DFT results

Ru2MoGa [P4/mmm]
functional: r²SCAN
elastic constant (C11): 377 GPa
elastic constant (C12): 189 GPa
elastic constant (C13): 226 GPa
elastic constant (C33): 354 GPa
elastic constant (C44): 155 GPa
elastic constant (C66): 157 GPa

Ta2Co3Ir3 [Pmmm]
functional: r²SCAN + SOC
orbital moments (spins along a, Ta): -0.008 μB
orbital moments (spins along b, Ta): -0.006 μB

GaNiTi2 [No. 123]
functional: r²SCAN
net magnetic moment: 0.0 μB per atom

Bi2HoO4Br [No. 123], at a temperature of 300 K
functional: r²SCAN
lattice thermal conductivity within one 100 nm grain (a): 6.8 W/(m K)
lattice thermal conductivity within one 100 nm grain (b): 6.8 W/(m K)
lattice thermal conductivity within one 100 nm grain (c): 0.83 W/(m K)